Calculated properties

chalcopyrite InLiTe2 (I-42d, tetragonal) by PBEsol, harmonic → ratio of the lowest phonon gap's upper edge to its lower by PBEsol (1 if there is no gap) 1.22, zero-point energy by PBEsol 28.0 meV per atom, vibrational entropy at 298 K by PBEsol 165.2 J/(mol K)
tetragonal BiRbOSe (P4/nmm, tetragonal) by PBEsol, harmonic → ratio of the lowest phonon gap's upper edge to its lower by PBEsol (1 if there is no gap) 2.63, zero-point energy by PBEsol 25.8 meV per atom, vibrational entropy at 298 K by PBEsol 177.2 J/(mol K), harmonic heat capacity at 298 K by PBEsol 93.6 J/(mol K)